Simulation summary

Li5Sn2 (R-3m) by PBE → volume of the unit cell (hexagonal axes, 21 atoms) 380.9 Å³
ZrTc2Ga (Fm-3m) by r2SCAN → volume of the unit cell 253.6 Å³, number of atoms in the cell 16
NbW3CN3 (P3m1) by r²SCAN+D3(BJ)-ATM → volume of the unit cell 83.11 Å³, number of formula units Z 1, volume per atom 10.39 Å³
Ru2NiGeSi2 (P4/mmm) by optB86b-vdW → volume of the unit cell (6 atoms) 75.80 Å³
Ba3WO6 (P21/c) by r²SCAN+U → volume of the unit cell (40 atoms) 652.4 Å³
Li6PO5I (F-43m) by r²SCAN+D4 → volume of the unit cell 586.7 Å³, number of formula units Z 4
hcp Ru (P63/mmc) by PBE → volume of the unit cell (2 atoms) 27.52 Å³
NbTiSiGe (Pm) by LDA → volume of the unit cell (Z = 2) 120.4 Å³
Ti3V2Sb3 (P63/mcm) by PBEsol → volume of the unit cell (Z = 2) 277.8 Å³, volume per atom 17.36 Å³
Ni4GeSi3 (R3) by MACE-MPA-0 (machine-learned potential) → volume of the unit cell (hexagonal axes) 279.7 Å³, number of formula units Z 3
MnFeNiGa (F-43m) by HSE06 (remark: doubtful) → volume of the unit cell 210.9 Å³, number of formula units Z 4
Pt4AgPdGe2 (Cm) by PBEsol → volume of the unit cell (16 atoms) 242.9 Å³
Sc2YGaSiO8 (Cm) by MACE-MPA-0 (machine-learned potential) → volume of the unit cell 316.3 Å³, number of formula units Z 2, volume per atom 12.16 Å³
MgHgZn2S4 (I-42m) by HSE06 → volume of the unit cell 351.9 Å³, number of formula units Z 2
Ba3FeWN5 (P-1) by r2SCAN → volume of the unit cell 369.8 Å³, number of atoms in the cell 20
KSbSe2 (P-1) by r²SCAN+rVV10 → volume of the unit cell (Z = 4) 483.7 Å³